At the PBEsol+DMFT at 600 K with a fixed double counting, paramagnetic level, tetragonal Ti4MoN4 [I4/m, No. 87] shows a paramagnet's gap by DMFT of 0.0 eV, a mass enhancement by DMFT of 1.16, an electronic heat capacity coefficient γ by DMFT, per formula unit of 9.5 mJ/(mol K²), a largest instantaneous local moment along one axis by DMFT of 1.73 μB and a paramagnet's largest lasting local moment along one axis by DMFT of 0.09 μB.
According to r2SCAN+DMFT at 600 K with a fixed double counting, paramagnetic, Fe2PdAs2 [I4/mmm] (double counting: fixed, bands: r2scan, kelvin: 600) has a paramagnet's gap by DMFT of 0.0 eV, a paramagnet's largest lasting local moment along one axis by DMFT of 1.08 μB and a largest instantaneous local moment along one axis by DMFT of 2.00 μB.
At the PBEsol+DMFT at 600 K with a fixed double counting, paramagnetic level, triclinic Fe3Al3Ge2 [P-1, No. 2] shows a paramagnet's gap by DMFT of 0.0 eV, a mass enhancement by DMFT of 1.97, an electronic heat capacity coefficient γ by DMFT, per formula unit of 36.4 mJ/(mol K²), a largest instantaneous local moment along one axis by DMFT of 1.85 μB and a paramagnet's largest lasting local moment along one axis by DMFT of 0.84 μB.
At the PBEsol+DMFT at 600 K with a fixed double counting, paramagnetic level, tetragonal Fe4Al4Ge [P4/m, No. 83] (double counting: fixed, bands: pbesol, kelvin: 600) shows a paramagnet's gap by DMFT of 0.0 eV, a mass enhancement by DMFT of 1.91, an electronic heat capacity coefficient γ by DMFT, per formula unit of 51.6 mJ/(mol K²), a paramagnet's largest lasting local moment along one axis by DMFT of 0.69 μB and a largest instantaneous local moment along one axis by DMFT of 1.81 μB.